Simulation summary

Au$_2$ZnAl$_2$ [Pmmn], (010) face, 10.8 Å film | optB88-vdW | work function: 4.87 eV